ordered In0.6Al0.4P0.4As0.6 (R3m)
functional: r2SCAN+D3(BJ)-ATM+SOC
E_form: -0.45 eV per atom

HgCuRb2Cl5 (Cmc2_1)
functional: r2SCAN+rVV10
E_form: -1.45 eV per atom

PtVB3 (Cmcm)
functional: GGA-PBEsol
E_form: -0.40 eV per atom

CdLi6I8 (Fm-3m)
functional: r2SCAN+rVV10
E_form: -1.23 eV per atom

Re3S3SeTe2 (Cm)
functional: rVV10
E_form: -0.15 eV per atom

half-Heusler SnRhTa
functional: r2SCAN meta-GGA
E_form: -0.52 eV per atom

Ta3TiSc3N8 (R-3m)
functional: r2SCAN meta-GGA
E_form: -1.73 eV per atom

HgLi2SiTe4 (I-4)
functional: r2SCAN+rVV10
E_form: -0.52 eV per atom

Rh2VTa (P4/mmm)
functional: r2SCAN meta-GGA
E_form: -0.47 eV per atom

SnCoZr (P-62m)
functional: r2SCAN meta-GGA
E_form: -0.44 eV per atom

AuNa2H5 (I4mm)
functional: PBEsol+D3
E_form: -0.12 eV per atom

ordered NbTaAl0.5Ga0.5 (P-6m2), 1:1 superlattice
functional: GGA-PBEsol
E_form: -0.18 eV per atom